DFT results

formula & symmetry & theory & result \\
\hline
monoclinic Sr2LaNbO6 & C2/m & DFT (r2SCAN) & unit cell volume (20 atoms) 303.6 Å³ \\
monoclinic Tm2OS2 & P21/c & DFT (r2SCAN) & unit cell volume (20 atoms) 366.6 Å³ \\
Rh3Al5 & P4mm & PET-OMat-S (machine-learned potential) & unit cell volume 119.5 Å³; number of formula units Z 1 \\
cubic Ti7Ir & Pm-3 & DFT (r2SCAN) & cell volume (Z = 1) 130.6 Å³ \\